PET-OMAD-S (machine-learned potential) run on B6PN5 in P31m, no. 157 finished: unit cell volume (Z = 1) = 81.53 Å³, volume per atom = 6.794 Å³
LDA run on TiW3 in Fm-3m finished: unit cell volume (16 atoms) = 242.3 Å³
PBEsol run on columbite CaNb2O6 finished: unit cell volume = 447.5 Å³, number of atoms in the cell = 36, volume per atom = 12.43 Å³
r2SCAN run on rhodplumsite (Rh3Pb2S2) finished: unit cell volume (hexagonal axes) = 401.7 Å³, number of atoms in the cell = 21
PBEsol run on ZnN4H8Br2 in C2/m finished: unit cell volume = 299.7 Å³, number of atoms in the cell = 30, volume per atom = 9.992 Å³
r2SCAN run on Mg2YPd4Al in R-3m finished: unit cell volume (hexagonal axes, 24 atoms) = 405.8 Å³, volume per atom = 16.91 Å³
MACE-MPA-0 (machine-learned potential) run on Fe4HfMnO8 in F-43m, no. 216 (remark: not the ground state) finished: unit cell volume = 677.6 Å³, number of atoms in the cell = 56, volume per atom = 12.10 Å³
PBEsol run on TiAlBr6 in R-3, no. 148 finished: unit cell volume (hexagonal axes, 24 atoms) = 602.4 Å³
SevenNet-l3i5 (machine-learned potential) run on Pt8AgAu in P2/m, no. 10 finished: unit cell volume (Z = 1) = 160.7 Å³, volume per atom = 16.07 Å³
r2SCAN run on Nb3Rh in Fm-3m, no. 225 finished: unit cell volume = 267.4 Å³, number of formula units Z = 4
EAM (force field) run on CsCl-type CuZr finished: unit cell volume (Z = 1) = 32.47 Å³
r2SCAN run on RbH2PO4 in P2/m finished: unit cell volume (8 atoms) = 79.36 Å³, volume per atom = 9.920 Å³
PET-OMat-S (machine-learned potential) run on Cr4VN5 in R-3m, no. 166 finished: unit cell volume (hexagonal axes, Z = 3) = 263.6 Å³
PBEsol run on BaInTeO6 in P312, no. 149 finished: unit cell volume (9 atoms) = 145.3 Å³
PET-MAD-S 1.6 (machine-learned potential) run on Nb2CSn MAX phase in P63/mmc, no. 194 finished: unit cell volume (8 atoms) = 127.8 Å³, volume per atom = 15.97 Å³
revPBE run on marcasite FeTe2 in Pnnm finished: unit cell volume = 130.4 Å³, number of formula units Z = 2